Calculated properties

r2SCAN+rVV10 predicts that Hg2Cu2O5 (I4_1/a, tetragonal) has a total spin moment of 0.00 μB per formula unit.

r2SCAN+rVV10 gives SrO2 (I4/mmm, tetragonal) a total spin moment of 0.00 μB per formula unit.

vdW-DF-cx predicts that VFe2Cu (I-4m2) (remark: doubtful; another spin order may be lower) has a total spin moment of 2.78 μB per formula unit.

r²SCAN gives ZrCd2SiN4 (Pc, monoclinic) a total spin moment of 0.00 μB per formula unit.

r2SCAN+U gives PuCdRbBr6 (P-31c, trigonal) a total spin moment of 5.00 μB per formula unit.

r²SCAN gives Cd2Hg (Cmmm, orthorhombic) a total spin moment of 0.00 μB per formula unit.

r²SCAN gives Ag5Na (P6/mmm, hexagonal) a total spin moment of 0.00 μB per formula unit.

GGA-PBEsol gives Y3Ru (Pnma) a total spin moment of 0.00 μB per formula unit.

r²SCAN gives VTaN2 (P-6m2, hexagonal) a total spin moment of 0.00 μB per formula unit.

GGA-PBE predicts that Ta3B4 (Immm) has a total spin moment of 0.00 μB per formula unit.

r²SCAN predicts that Ru7C (P3m1, trigonal) has a total spin moment of 0.00 μB per formula unit.

r2SCAN+rVV10 gives Li3In (Fm-3m) a total spin moment of 0.00 μB per formula unit.